Simulation summary

FeLa2TiO6 (P2_1/c) by HSE06 (remark: another spin order may be lower) => magnetic moment 4.0 μB/formula unit
Mg2Ir3Ge (P6_3/mmc) by r2SCAN => magnetic moment 0.00 μB/formula unit
VCo2B4 (Immm) by r2SCAN+rVV10 => magnetic moment 0.00 μB/formula unit
EuAl2H8 (C2/m) by r2SCAN (remark: the magnetic order is undecided) => magnetic moment 7.00 μB/formula unit
Al4CON2 (I-42m) by r2SCAN => magnetic moment 0.00 μB/formula unit
Ga3AlO6 (P-1) by r2SCAN => magnetic moment 0.00 μB/formula unit
hexagonal UPt3 by r2SCAN => magnetic moment 1.89 μB/formula unit
B2 LaMg (Pm-3m) by r2SCAN => magnetic moment 0.00 μB/formula unit
Ba6Sb2AsSe (P2_1/c) by r2SCAN+rVV10 => magnetic moment 0.99 μB/formula unit
CaLaGdCu6 (P6_3/mmc) by r2SCAN (remark: another spin order may be lower) => magnetic moment 7.63 μB/formula unit
Cs16Ag8Sc7GaBr48 (Fm-3m) by HSEsol => magnetic moment 0.00 μB/formula unit
Sr2PtAl (R3m) by optB86b-vdW => magnetic moment 0.00 μB/formula unit
Ca2PdZn2 (Immm) by r2SCAN+rVV10 => magnetic moment 0.00 μB/formula unit
PdSnS (Pca21) by r2SCAN+rVV10 => magnetic moment 0.00 μB/formula unit
CaYHf2N4 (R-3m) by r2SCAN => magnetic moment 0.00 μB/formula unit
GaHfSe3 (R-3) by r2SCAN+rVV10 => magnetic moment 0.00 μB/formula unit
Mn6BGe2 (P-62m) by r2SCAN => magnetic moment 18.77 μB/formula unit
Pt3Te2 (Cmcm) by r2SCAN => magnetic moment 0.00 μB/formula unit
MnH2Se2O8 (P21/c) by r2SCAN+U => magnetic moment 0.00 μB/formula unit
potassium ferrate(V) (Fmm2) by r2SCAN+U => magnetic moment 0.00 μB/formula unit
Ir2Au3 (R-3m) by r2SCAN => magnetic moment 0.00 μB/formula unit
Bi2Mg16Cd7Te23 (P1) by HSEsol => magnetic moment 0.00 μB/formula unit
KV2O5 (C2/m) by r2SCAN (remark: the magnetic order is undecided) => magnetic moment 1.00 μB/formula unit
Bi2AlTe2Br5 (P-1) by r2SCAN+D4 => magnetic moment 0.00 μB/formula unit
LaGaTe2 (Cmcm) by r2SCAN => magnetic moment 0.00 μB/formula unit
Hf9Al4C6 (C2/m) by r2SCAN => magnetic moment 0.00 μB/formula unit
BaSr2IF5 (P4/nmm) by r2SCAN => magnetic moment 0.00 μB/formula unit
K2BaMnBr6 (P-3m1) by HSE06 (remark: another spin order may be lower) => magnetic moment 5.0 μB/formula unit
Ba2SnSiAs4 (I-42m) by r2SCAN+rVV10 => magnetic moment 0.00 μB/formula unit
Zn2AuInTe4 (I-4) by r2SCAN => magnetic moment 0.00 μB/formula unit
Y3Pd4Ge4 (Immm) by r2SCAN => magnetic moment 0.00 μB/formula unit
Ni3Pd (I4/mmm) by r2SCAN => magnetic moment 2.69 μB/formula unit